La8Cu2Al (C2/m); DFT (r2SCAN); calculated band gap 0.00 eV
TiNb3SSe7 (P3m1); HSE06+D3(BJ); calculated band gap 0.00 eV
monazite LaPO4, r²SCAN-relaxed geometry; B3LYP; calculated band gap 7.69 eV [experiment: band gap 8.7 eV]
MgWN2 (P63/mmc); DFT (LDA); calculated band gap 1.03 eV